Simulation summary

cubic BaAg in Pm-3m by DFT-r2SCAN -> wavelength (dip in reflectance) 650 nm, reflectance (dip in reflectance) 22 %
BiIn2SnTe4 in P2/m by r²SCAN+rVV10 -> wavelength (dip in reflectance) 510 nm, reflectance (dip in reflectance) 62 %
tetragonal CaTa2Rh3 in P4/mmm by DFT-r2SCAN -> wavelength (dip in reflectance) 470 nm, reflectance (dip in reflectance) 42 %
orthorhombic AgZn3 in Pmmn by DFT-r2SCAN -> wavelength (dip in reflectance) 720 nm, reflectance (dip in reflectance) 52 %
orthorhombic Hf2ZrIrAu2Ga3 in Amm2 by DFT-r2SCAN -> wavelength (dip in reflectance) 550 nm, reflectance (dip in reflectance) 47 %
cubic LaYAgAu in F-43m by DFT-r2SCAN -> wavelength (dip in reflectance) 540 nm, reflectance (dip in reflectance) 39 %
VGa2Al in I-4m2 by DFT-r2SCAN -> wavelength (dip in reflectance) 400 nm, reflectance (dip in reflectance) 48 %
Ba3Pd4Zn4 in I-43m by DFT-r2SCAN -> wavelength (dip in reflectance) 480 nm, reflectance (dip in reflectance) 43 %
tetragonal Pd2MnIn in P4/mmm by DFT-r2SCAN -> wavelength (dip in reflectance) 610 nm, reflectance (dip in reflectance) 45 %
cubic NiPtZnAl in F-43m by DFT-r2SCAN -> wavelength (dip in reflectance) 540 nm, reflectance (dip in reflectance) 42 %
hexagonal HfAu2Zn in P63/mmc by DFT-r2SCAN -> wavelength (dip in reflectance) 690 nm, reflectance (dip in reflectance) 39 %
hexagonal platinum ditelluride in P63mc by r²SCAN+rVV10 -> wavelength (dip in reflectance) 560 nm, reflectance (dip in reflectance) 52 %
ZrNiPdZn in F-43m by DFT-r2SCAN -> wavelength (dip in reflectance) 690 nm, reflectance (dip in reflectance) 37 %
monoclinic Rh2AuAl8 in C2/m by DFT-r2SCAN -> wavelength (dip in reflectance) 610 nm, reflectance (dip in reflectance) 52 %
monoclinic La4GaTeSe2 in P2/m by r²SCAN+rVV10 -> wavelength (dip in reflectance) 410 nm, reflectance (dip in reflectance) 20 %